Simulation summary

Formula & Space group & Case & Theory & Paramagnet's gap by DMFT [eV] & Paramagnet's largest lasting local moment along one axis by DMFT [μB] & Largest instantaneous local moment along one axis by DMFT [μB] \\
\hline
intermetallic MnFe5 & P4/mmm & double counting: fixed, bands: pbesol, kelvin: 600 & PBEsol+DMFT at 600 K with a fixed double counting, paramagnetic & 0.0 & 2.94 & 3.29 \\